First-principles data

1. LaPt (#63): DFT-r2SCAN unit cell volume (Z = 4) 202.2 Å³, volume per atom 25.28 Å³